First-principles data

Ag2BaS2 [P-3m1, #164]; DFT-r2SCAN; density ρ: 5.75 g/cm³; energy relative to the most stable decomposition products: 19 meV per atom; cohesive energy: 3.79 eV/atom